When Nb<sub>3</sub>Cu [P4/nmm] is calculated with r2SCAN meta-GGA, the net moment is 0.00 μB per atom.